First-principles data

AuF₂Na (P6₃/mmc)
functional: r²SCAN
conduction-band effective mass: 0.66 m_0

MgHgO2 (R-3m)
functional: LDA
conduction-band effective mass: 0.42 m_0

Al₂C₆Cl₁₀N₂S₄ (P-1), at 1.5 gigapascals
functional: rVV10
remark: doubtful
conduction-band effective mass: 1.72 m_0

AlIn₂N₃ (P3m1), ε = +1.5% along [0001], all other strain components zero
functional: LDA
conduction-band effective mass: 0.07 m_0